Simulation summary

antiperovskite SnCo3C (space group Pm-3m) / r2SCAN, quasi-harmonic to first order / αV/3 at 300 K (r2SCAN) 10.3 ppm/°C / linear thermal expansivity α averaged from 300 K to 1000 K using the r2SCAN meta-GGA 11.3 ppm/°C / thermodynamic Gruneisen parameter γth at T = 300 K from the r2SCAN meta-GGA 2.05 / constant-volume thermal pressure coefficient at 300 K from the r2SCAN functional 6.51 MPa/K
PdCrF6 (space group R-3) / r2SCAN + SOC / MCA constant 0.27 MJ/m³ / MCA energy 0.082 meV per magnetic atom
cadmium sulfide (CdS) (space group P6_3mc) / r2SCAN+rVV10 / formation energy relative to the convex hull 0.0 meV per atom / crystal binding energy relative to isolated atoms 2.99 eV/atom / theoretical density 4.79 g cm⁻³; vs expt.: CdS (phase not stated): cohesive energy = 128 kcal/mol; CdS (wurtzite, zincblende): density = 4.82 g/cm³ (300 K)
platinum indium antimonide (Pt9In2Sb) (space group P4/mmm) / DFT-r2SCAN / principal component of the electric field gradient at the indium site 0.07 ×10²¹ V/m² / In quadrupolar asymmetry parameter ηQ 0.00 / size of the In NMR quadrupolar coupling CQ 1.21 MHz / highest nuclear quadrupole resonance frequency of indium 0.202 MHz / principal component of the electric field gradient at the antimony site 0.57 ×10²¹ V/m² / Sb quadrupolar asymmetry parameter ηQ 0.00
LaEuPd2 intermetallic (space group Amm2) / DFT-r2SCAN / magnetic moment per atom 1.80 μB per atom
BaMgAu intermetallic (space group P4/nmm) / r2SCAN+SOC / N(E) within ~0.2 eV of EF 0.712 states/eV per atom
PtNb2S4Se2 (space group P3m1) / GFN1-xTB (tight binding) / lowest q = 0 optical phonon frequency ν_opt (minus sign if imaginary) -103.9 cm^-1
SrZn2Al5 intermetallic (space group Immm) / DFT-r2SCAN / Sr 4d PDOS at EF (states/eV/Sr atom) 0.18 / Zn 3d PDOS at EF (states/eV/Zn atom) 0.009 / Al 3p PDOS at EF (states/eV/Al atom) 0.16
bcc Mo / DFT (LDA) / mean E_vac for a set of vacancies 2.94 eV
sodium neptunium titanium sulfide (Na2NpTi2S6) (space group C2/m) / DFT-r2SCAN / crystal binding energy relative to isolated atoms 4.72 eV/atom / theoretical density 3.98 g cm⁻³ / SOC-corrected formation energy -1.663 eV/atom
Pm-3m ScRh3(110) on Pnma Sn2S3(101) / r2SCAN+rVV10 (remark: this method failed a lab check: work of separation) / ideal work of separation (W_sep) 2.55 J/m^2
PbGeP2O8 (space group C2/m) / r2SCAN shifted to the HSE06 gap + SOC / photon energy at which the direct absorption coefficient reaches 1 μm⁻¹ 5.83 eV / calculated onset energy in excess of the band gap Eg 0.31 eV / photon energy at which the direct absorption coefficient reaches 10 μm⁻¹ 6.02 eV / direct absorption coefficient at 589 nm 0.00 per μm / ideal solar conversion efficiency of a 0.5 micron thick PV cell without phonon-assisted absorption 0.0 %
PdAl2 intermetallic (space group Fm-3m), (001) in-plane biaxial strain of +1.2% / MEAM (force field) (remark: without LO-TO splitting) / highest phonon wavenumber at q = 0 (without LO–TO splitting) 343 cm^-1
MgCo2In5 intermetallic (space group P4_2/m) / DFT-r2SCAN / stiffness matrix element C16 4.4 GPa
vanadium platinum sulfide (VPtS4) (space group C2/m), two-dimensional (2D) nanosheet, 2-layer-thick film / r2SCAN+rVV10 / cleavage energy Ecl 0.40 J/m^2
HfTi7C2N2 (space group Pmm2), neutral Ti vacancy (site 2 of 5), 36-atom cell, from the pure elements / PET-OMat-S (machine-learned potential) / formation energy E_f 3.74 eV
manganese aluminum silicide (Mn2AlSi) (space group I4/mmm) / DFT-r2SCAN / E_form -0.31 eV/atom
PdB2O4 (space group I-42d) / DFT-r2SCAN / dE_g/dP 15.2 meV/GPa / calculated volumetric deformation potential of the energy gap -3.11 eV / calculated rate of change of the minimum vertical gap with the natural logarithm of volume -3.38 eV / bulk modulus 204 GPa
Zn4As2P (space group Fd-3m) / DFT-r2SCAN / D(EF) 0.35 per eV per atom
cubic NaBr (110)/orthorhombic Si2CN4 (100) interface / r2SCAN+rVV10 with HSE06 band edges / valence-band edge of the film above that of the substrate -0.124 eV / conduction-band edge of the film above that of the substrate -0.555 eV
strontium iron molybdenum oxide (Sr2FeMoO6) (space group Fm-3m) / DFT-r2SCAN / E_form -2.59 eV/atom
protactinium tin chloride (PaSnCl6) (space group R-3) / r2SCAN+rVV10 / formation energy relative to the convex hull 40 meV per atom / crystal binding energy relative to isolated atoms 4.13 eV/atom / theoretical density 3.94 g cm⁻³ / SOC-corrected formation energy -1.845 eV/atom
titanium palladium antimonide (Ti10PdSb5) (space group C2), neutral C interstitial, 32-atom supercell / DFT-PBEsol / N(E) within ~0.4 eV of EF 0.917 states/eV per atom
BiY4As2Te (space group P2/m) / r2SCAN+rVV10 / DOS-weighted average of E − EF over occupied Te 5p states -4.09 eV